First-principles data

HSE03 gives TiNb4 in I4/m a unit cell volume (Z = 2) of 176.9 Å³.
DFT (PBE) gives PbTiS3 in Pm-3m a unit cell volume (5 atoms) of 109.0 Å³.